Simulation summary

According to r2SCAN, SnGaSc4C2 (P-6m2, #187) has a lightness (L*) of 77, a color coordinate a* of -2, a b* (CIELAB color) of 12 and a chroma (C*_ab) of 12.

At the HSE06 level, Sn3Rb2Cl8 (C2/m, #12) shows a theoretical band-gap energy of 3.6 eV.

According to r2SCAN+rVV10, Bi2Zn2Ba3Sb2 (C2/m, #12) has a number of electrons in occupied 6p states per Bi atom of 4.6, a DOS-weighted average of E − E_F over occupied Bi 6p states of -1.83 eV, a number of electrons in occupied 5s states per Sb atom of 1.8, a DOS-weighted average of E − E_F over occupied Sb 5s states of -9.12 eV, a number of electrons in occupied 5p states per Sb atom of 4.4 and a DOS-weighted average of E − E_F over occupied Sb 5p states of -2.23 eV.

According to r2SCAN, TaEuNaKO5 (P4/nmm, #129) has a pressure coefficient of the band gap dE_g/dP of 12.8 meV/GPa, a theoretical band gap volume deformation potential of -1.04 eV, a theoretical a_V (lowest direct gap) of -0.85 eV, a volume scaling exponent of the magnetic moment of 0.08 and a bulk modulus under hydrostatic loading of 81.7 GPa.

According to HISS, K2BaMoWO8 (R3m) (remark: doubtful) has an electron effective mass m* of 3.80 m_0.

According to r2SCAN+rVV10 with HSE06 band edges, a Sc interstitial in ScSr3P3 (P21/c, #14) (optimal growth conditions for forming the defect) (remark: further charges may be stable) has a defect formation energy E^f for a mid-gap Fermi level of 0.18 eV.

At the HSE06 level, K2NbSi6O15 (P-1) shows a theoretical minimum direct energy gap of 2.39 eV.

At the r2SCAN level, Al2CuCo (Fm-3m, #225) shows a D_calc of 6.02 g/cm³, an E_compound − E_competing phases of 64 meV atom⁻¹, an energy of cohesion of 4.29 eV atom⁻¹ and an electronic DOS g(E_F) of 0.38 per eV per atom.

According to r2SCAN, antiperovskite MgCo3C (Pm-3m) has a rigidity modulus of 107 GPa, a Young's modulus of 269 GPa, a Poisson's ratio (μ) of 0.25, a D_calc of 6.62 g/cm³, a bulk modulus under hydrostatic loading of 183 GPa and a Ranganathan–Ostoja-Starzewski anisotropy index of 0.25.

According to r2SCAN, HfSrTeO6 (P312, #149) has an E_form of -2.7 eV atom⁻¹.

At the r2SCAN with HSE06 band edges level, a substitutional F impurity at the O site in YRbO2 (R-3m, #166) (optimal growth conditions for forming the defect) shows a formation energy at the VBM for charge state +1 of -2.61 eV and a formation energy at the VBM for charge state 0 of 2.51 eV.

According to r2SCAN+U, Mo2ZnBa3O9 (C2, #5) has an atomic volume of 14 A^3/atom.

According to r2SCAN+rVV10, Tb2CeK3S6 (C2/m, #12) has a VB1–VB2 splitting in the spin channel of the VBM of 1.99 eV and a separation of the valence-band edges of the two spin channels of 1.97 eV.

At the r2SCAN + spin-orbit coupling level, valence-band holes in ZnCdMg6O8 (P4/mmm, #123) shows a (PF/τ)_max (300 K) of 6.9 ×10¹⁰ W/(m K² s), a (PF/τ)_max (600 K) of 13 ×10¹⁰ W/(m K² s) and a (PF/τ)_max (900 K) of 26 ×10¹⁰ W/(m K² s).

According to r2SCAN, Pt6TaMg (P4/mmm, #123) has an average Mg Bader charge of 1.65 e, an average Ta Bader charge of 1.89 e and an average Pt Bader charge of -0.59 e.

According to Boltzmann equation in r2SCAN, FeMgO4 (Cmcm, #63) (remark: without scattering by spins) has a max-to-min anisotropy ratio of the phonon thermal conductivity at 300 K from r²SCAN BTE calculations of 1.70, a minimum principal component of κ_ph(300 K) from the BTE at the r²SCAN level of 7.16 W/(m K), an average lattice thermal conductivity at 300 K from the Boltzmann transport equation with r2SCAN of 8.96 W/(m K) and an average lattice thermal conductivity at 300 K for a grain size of 50 nm (r2SCAN) of 5.6 W/(m K).